DFT results

compound & space group & case & expt. & functional & remark & result \\
\hline
MgNb$_{2}$O$_{6}$ & C2/m, No. 12 & fixed MgV$_{2}$O$_{6}$ cell & - & HSE06+BSE & - & lowest direct exciton binding energy 1.716 eV; energy of the first bright exciton 3.926 eV; refractive index at 589 nm including excitonic effects 2.036 \\
TeCl3 & Cm & - & - & HSE06+BSE & - & lowest direct exciton binding energy 1.435 eV; energy of the first bright exciton 2.539 eV \\
Hf$_{2}$CN$_{4}$ & P-3m1, No. 164 & +2% equibiaxial strain in (0001) & - & HSE06+BSE & - & lowest direct exciton binding energy 0.348 eV; refractive index at 589 nm including excitonic effects 2.544 \\
AgAlSiO4 & I-4 & - & - & HSE06+BSE & - & lowest direct exciton binding energy 1.226 eV; energy of the first bright exciton 3.547 eV; refractive index at 589 nm including excitonic effects 1.730 \\
SiP2O6F2 & P-3 & +1.5% biaxial strain in the (0001) plane & - & HSE06+BSE & - & lowest direct exciton binding energy 1.425 eV; refractive index at 589 nm including excitonic effects 1.603 \\
SrZnB2O5 & C2 & - & - & G0W0+BSE & - & lowest direct exciton binding energy 0.933 eV; energy of the first bright exciton 5.869 eV; refractive index at 589 nm including excitonic effects 1.707 \\
TiSiO$_{4}$ & I4$_{1}$/a, No. 88 & fixed ZrSiO$_{4}$ cell & - & HSE06+BSE & - & lowest direct exciton binding energy 0.618 eV; energy of the first bright exciton 3.263 eV; refractive index at 589 nm including excitonic effects 2.523 \\
FrKLaAgCl$_{6}$ & F-43m, No. 216 & - & - & HSE06+BSE & doubtful & lowest direct exciton binding energy 1.558 eV; energy of the first bright exciton 4.230 eV; strong optical absorption onset E$_{onset}$ at 10 μm⁻¹ 4.195 eV; reflectivity at 589 nm 7.932 %; refractive index at 589 nm 1.784 \\
C$_{4}$H$_{8}$N$_{10}$O$_{8}$ & P-1, No. 2 & - & - & HSE06+BSE & - & lowest direct exciton binding energy 2.167 eV; energy of the first bright exciton 2.180 eV \\
CsAuF$_{6}$ & R-3, No. 148 & -3% biaxial (10-10) strain at constant perpendicular cell length & - & HSE06+BSE & - & lowest direct exciton binding energy 4.224 eV \\
ecandrewsite (ZnTiO$_{3}$) & - & +1.5% uniaxial deformation along [0001] & - & HSE06+BSE & - & lowest direct exciton binding energy 0.412 eV; energy of the first bright exciton 4.391 eV; refractive index at 589 nm including excitonic effects 2.398 \\
ICl$_{3}$ & P-1, No. 2 & - & - & HSE06+BSE & - & lowest direct exciton binding energy 1.514 eV \\
anatase-type ZrO$_{2}$ & I4$_{1}$/amd, No. 141 & +2.4% biaxial (110) strain at constant perpendicular cell length & unstrained ZrO2 (phase not stated): refractive index 2.19 & HSE06+BSE & - & lowest direct exciton binding energy 0.549 eV; energy of the first bright exciton 5.041 eV; refractive index at 589 nm including excitonic effects 2.159 \\
InMoO$_{4}$F & C2/m, No. 12 & [001] axis strained by +3%, remaining dimensions unchanged & - & HSE06+BSE & doubtful: the k-points may have missed a band edge, or a crossing of bands & lowest direct exciton binding energy 2.229 eV \\
InSbO3 & R3m & at 3 GPa & - & HSE06+BSE & - & lowest direct exciton binding energy 0.481 eV; energy of the first bright exciton 4.788 eV; refractive index at 589 nm including excitonic effects 2.204 \\
tetragonal SiS2 & I-42d & - & - & HSE06+BSE & - & lowest direct exciton binding energy 0.346 eV; energy of the first bright exciton 4.080 eV; refractive index at 589 nm including excitonic effects 2.486 \\
wakefieldite (YVO$_{4}$) & - & +1.5% uniaxial deformation along [001] & unstrained YVO4 (tetragonal, I41/amd): refractive index 2.1 (single crystal, average index) & HSE06+BSE & - & lowest direct exciton binding energy 1.075 eV; energy of the first bright exciton 3.846 eV; refractive index at 589 nm including excitonic effects 2.123 \\
CClF$_{3}$ & Cmc2$_{1}$, No. 36 & at 4 GPa & - & HSE06+BSE & - & lowest direct exciton binding energy 3.652 eV; energy of the first bright exciton 7.196 eV; refractive index at 589 nm including excitonic effects 1.595 \\
BaHfV$_{2}$O$_{8}$ & P-3m1, No. 164 & - & - & HSE06+BSE & - & lowest direct exciton binding energy 1.328 eV; energy of the first bright exciton 3.357 eV; refractive index at 589 nm including excitonic effects 2.046 \\
KZrF$_{5}$ & Immm, No. 71 & -0.5% equibiaxial strain in (001) & - & HSE06+BSE & - & lowest direct exciton binding energy 3.630 eV; energy of the first bright exciton 6.821 eV; refractive index at 589 nm including excitonic effects 1.452 \\
CdCN2 & R-3m & - & - & HSE06+BSE & - & lowest direct exciton binding energy 0.407 eV; refractive index at 589 nm including excitonic effects 2.132 \\
C$_{8}$H$_{6}$Cl$_{4}$ & P-1, No. 2 & - & - & HSE06+BSE & - & lowest direct exciton binding energy 1.510 eV; energy of the first bright exciton 2.828 eV; refractive index at 589 nm including excitonic effects 1.914 \\
C2H2O4 & P21/c & at 3 GPa & - & G0W0+BSE & - & lowest direct exciton binding energy 2.610 eV; energy of the first bright exciton 6.153 eV; refractive index at 589 nm including excitonic effects 1.643 \\